First-principles data

With r2SCAN+rVV10, we obtain for GaBrCl (C2/m) an electron mass (at 6° from a) of 0.26 m_e, an electron mass (at 6° from the normal to the ab plane) of 0.69 m_e and an electron mass (along b) of 1.0 m_e.
Calculations on MgNiGeO4 (Imma) with r2SCAN+U yield an electron mass (along b) of 0.33 m_e, an electron mass (along c) of 0.37 m_e and an electron mass (along a) of 0.39 m_e.
With r2SCAN meta-GGA, we obtain for Y3CuSn3 (C2/m) a resistivity times mean free path along worst axis of 59.5 ×10⁻¹⁶ Ω m².
Calculations on SrV2O6 (C222) with r2SCAN meta-GGA yield a nearest neighbours (V–O) of 1.63 Å and a nearest neighbours (Sr–O) of 2.55 Å.